CaPuCl₆ [R3̄, #148] was studied in r2SCAN+rVV10, where its E above hull equals 26 meV/atom, its cohesion energy equals 4.10 eV atom⁻¹, its density equals 3.69 g/cc and its SOC-corrected formation energy equals -2.390 eV atom⁻¹.
Y₄InSe₃ [Cmmm, #65] was studied in r2SCAN+rVV10, where its principal EFG component V_zz at the In site equals 12.8 ×10²¹ V/m², its asymmetry parameter of the electric field gradient at In equals 0.11, its absolute value of the nuclear quadrupole coupling constant of indium equals 238 MHz and its highest NQR transition frequency for In equals 39.7 MHz.
Within r²SCAN, Sr₂Rh₄Bi₃Sb [P4̄m2, #115] is found to have a ħω_p of 3.70 eV, an rms Fermi velocity ⟨v_F²⟩^(1/2) of 4.92 ×10⁵ m/s, a ρ·λ of 18.5 ×10⁻¹⁶ Ω m², a minimum plasma frequency of 1.90 eV, a highest plasma frequency ω_p in any direction of 4.33 eV and a ρ_0λ along the best axis of 13.4 ×10⁻¹⁶ Ω m².
Within r²SCAN, SrAg₃Au₂ [P6/mmm, #191] is found to have an E_form of -0.36 eV atom⁻¹.